Calculated properties

Formula & Space group & Case & Method & Remark & Result \\
\hline
trigonal LaScNi$_{2}$Si$_{2}$ & P$\bar{3}$m1 & - & r2SCAN & - & interband ε2 (0.5 eV) 26; interband ε2 (0.75 eV) 23; interband ε2 (1 eV) 21; interband ε2 (1.25 eV) 13; interband ε2 (1.5 eV) 15; interband ε2 (2 eV) 13 \\
rhombohedral Al$_{2}$Ti$_{5}$N$_{3}$ & R$\bar{3}$m & ISPIN = 1 & r2SCAN & - & density 4.51 g/cm³; cohesive energy 5.92 eV/atom; states at Fermi level 0.53 per eV per atom \\
hexagonal Pt$_{2}$Zn$_{3}$Sn$_{2}$ & P6$_{3}$/mmc & - & r2SCAN & - & formation energy -0.47 eV per atom \\
triclinic RbSbS$_{2}$ & P$\bar{1}$ & - & r2SCAN+rVV10 & - & electrons per atom (filled shells, Rb 4p) 6.0; band centre from the valence band top (filled shells, Rb 4p) -10.16 eV; electrons per atom (filled shells, Sb 5s) 1.8; band centre from the valence band top (filled shells, Sb 5s) -8.16 eV; electrons per atom (filled shells, Sb 5p) 2.5; electrons per atom (filled shells, S 3p) 4.8 \\
hexagonal Sr$_{2}$ZnGe$_{3}$ & P6$_{3}$/mmc & - & r2SCAN & metallic, and in good metals electrons carry most of the heat & bulk over shear modulus 1.44; longitudinal sound speed 4.41 km/s; transverse sound speed 2.65 km/s; mean sound speed 2.93 km/s; Debye temperature 299 K; minimum lattice thermal conductivity 0.63 W/(m K) \\
orthorhombic CuMnPdO$_{4}$ & Imma & - & r2SCAN+U & - & hole mass (along c) 2.3 m_e; hole mass (along a) 3.5 m_e; hole mass (along b) 3.6 m_e \\
tetragonal CoMnCrO$_{4}$ & P4$_{1}$22 & 600 K & r2SCAN+U & - & median free path (heat carriers) 39 nm; median speed (heat carriers) 4.0 km/s; median lifetime (heat carriers) 8.9 ps \\
tetragonal BaGeAs$_{2}$ & I$\bar{4}$2d & - & r2SCAN and r2SCAN+rVV10 & - & highest polar longitudinal frequency 285 cm-1 \\